Simulation summary

| Compound | Space group | Functional | Volume of the conventional unit cell (Z = 4) [Å³] | Volume per atom [Å³] |
|---|---|---|---|---|
| YNiGa | Pnma | DFT (r2SCAN) | 213.8 | 17.82 |